monoclinic Li₂CdUSe₄ (No. 10)
functional: HSE06 hybrid DFT
calculated band gap: 2.1 eV

KBSe4 (C2/c)
functional: HSE06 hybrid DFT
calculated band gap: 2.1 eV